Simulation summary

Formula & Symmetry & Theory & Remark & Result \\
\hline
BaMgAg2V2O8 & P-3 & B1WC & - & calculated electronic band gap 4.23 eV \\
ScZrPtGa & Amm2 & DFT-r2SCAN & - & nearest-neighbour bond length d(Pt–Ga) 2.71 Å; nearest-neighbour bond length d(Zr–Pt) 2.77 Å; nearest-neighbour bond length d(Sc–Pt) 2.80 Å \\
Mg5Al7O16 & P2/m & DFT-r2SCAN & - & per-atom electron population of the occupied Al(3p) states 0.7; centre of gravity of the occupied Al 3p states with respect to the Fermi energy -3.25 eV; per-atom electron population of the occupied O(2p) states 5.3; centre of gravity of the occupied O 2p states with respect to the Fermi energy -2.11 eV \\
Fe4GeAs3 & Pm & DFT-r2SCAN & - & per-atom electron population of the occupied Fe(3d) states 6.9; centre of gravity of the occupied Fe 3d states with respect to the Fermi energy -2.62 eV; per-atom electron population of the occupied Ge(4s) states 1.5; centre of gravity of the occupied Ge 4s states with respect to the Fermi energy -9.16 eV; per-atom electron population of the occupied Ge(4p) states 2.9; centre of gravity of the occupied Ge 4p states with respect to the Fermi energy -3.89 eV \\
Rb3Li2VF8 & P-3m1 & r²SCAN+U & - & per-atom electron population of the occupied Rb(4p) states 6.0; VBM-referenced center of mass of the occupied Rb 4p partial DOS -9.64 eV; per-atom electron population of the occupied V(3d) states 2.9; VBM-referenced center of mass of the occupied V 3d partial DOS -2.40 eV; per-atom electron population of the occupied F(2p) states 5.8; VBM-referenced center of mass of the occupied F 2p partial DOS -3.98 eV \\
usovite-type Ba2CaCuV2F14 & - & r²SCAN+U & - & valence band edge splitting ΔE_v between spin channels 1.61 eV; opposite-spin CBM relative to the overall CBM 2.00 eV \\
cubic ZrO2(110) grown on ScNbO4(110) & - & r²SCAN+rVV10 & - & work of separation (WoS) 3.24 J/m2; shortest distance across the interface 2.00 Å; interface dipole (ID) -1.13 eV \\
La2Ni4InP3 & P-4m2 & DFT-r2SCAN & - & principal EFG component V_zz at the La site -7.55 ×10²¹ V/m²; asymmetry parameter η of the La EFG tensor 0.82; magnitude of e²qQ/h at the La site 37.6 MHz; max. NQR freq. (La) 7.47 MHz; principal EFG component V_zz at the In site -18.7 ×10²¹ V/m²; asymmetry parameter η of the In EFG tensor 0.00 \\
Ba3Au2As4 & C2/m & r²SCAN+rVV10 & - & mean atomic volume 27.8 Å3/atom \\
Ba0.5Sr0.5TiO3/SrHf0.5Sn0.5O3 interface, (001) orientation, at the in-plane lattice constant of LaScO3 & - & a dielectric-dependent hybrid+SOC & this method failed a lab check: barrier for electrons & CBM of the second layer relative to the first layer 2.569 eV \\
Ca2H3Br & P-3m1 & DFT-r2SCAN & - & band gap pressure coefficient 16.0 meV/GPa; calculated bandgap volume deformation potential α_V -0.71 eV; bulk modulus 44.6 GPa \\
MgZrPt4Zn2 & P4/mmm & DFT-r2SCAN & - & interband ε_2 at 0.5 eV 46; interband ε_2 at 0.75 eV 44; interband ε_2 at 1 eV 23; interband ε_2 at 1.25 eV 20; interband ε_2 at 1.5 eV 22; interband ε_2 at 2 eV 16 \\